Simulation summary

AlPt2MgSr [I-4m2, tetragonal] by r²SCAN -> shear modulus 31.1 GPa, Young's modulus 83.7 GPa, Poisson ratio 0.35, density 8.56 g/cm³, hydrostatic bulk modulus 89.6 GPa, universal anisotropy index 0.12
RuDyAsO [P4/nmm, tetragonal] by r²SCAN -> shear modulus 53.1 GPa, Young's modulus 139 GPa, Poisson ratio 0.30, density 9.07 g/cm³, hydrostatic bulk modulus 112 GPa, universal anisotropy index 0.95
Cd2Ba3P4 [C2/m, monoclinic] by r2SCAN+rVV10 -> shear modulus 30 GPa, Young's modulus 76 GPa
Sm2Zn(SO4)2(TeO3)2 [P-1] by r²SCAN -> shear modulus 26.1 GPa, Young's modulus 66.1 GPa, Poisson ratio 0.26, density 5.10 g/cm³, hydrostatic bulk modulus 40.0 GPa, universal anisotropy index 2.5
Cu9Ti2O6(B2O5)2(BO3)2 [P-1] by r²SCAN -> shear modulus 35.6 GPa, Young's modulus 91.5 GPa, Poisson ratio 0.28, density 4.19 g/cm³, hydrostatic bulk modulus 37.3 GPa, universal anisotropy index 11
wilkmanite (Ni3Se4) by r²SCAN -> shear modulus 37.1 GPa, Young's modulus 96.6 GPa, Poisson ratio 0.30, density 6.87 g/cm³, hydrostatic bulk modulus 79.6 GPa, universal anisotropy index 0.30; vs lab value: density 6.96 g/cm³ (wilkmanite, X-ray density)
CuPtYLa [Amm2, orthorhombic] by r²SCAN -> shear modulus 21.7 GPa, Young's modulus 59.6 GPa, Poisson ratio 0.37, density 8.58 g/cm³, hydrostatic bulk modulus 77.4 GPa, universal anisotropy index 0.24
ordered Hf0.8Zr0.2N [R-3m, rhombohedral] by r²SCAN -> shear modulus 164 GPa, Young's modulus 411 GPa